When Cu3 Ir4 Pb2 (#164) is calculated with r²SCAN, the volume of the unit cell is 139.9 Å³, the number of atoms in the cell is 9 and the volume per atom is 15.54 Å³.
When S6 Sn2 Zr1 (#162) is calculated with rev-vdW-DF2, the volume of the unit cell is 209.4 Å³, the number of atoms in the cell is 9 and the volume per atom is 23.26 Å³.
We ran PBEsol+D3 on Au1 La2 Li1 O2 S2 (#115) and found that its conventional cell volume (Z = 1) is 137.2 Å³.
We ran r²SCAN on Be1 Si1 Ti1 (#62) and found that its volume of the conventional unit cell is 147.1 Å³ and its number of atoms in the cell is 12.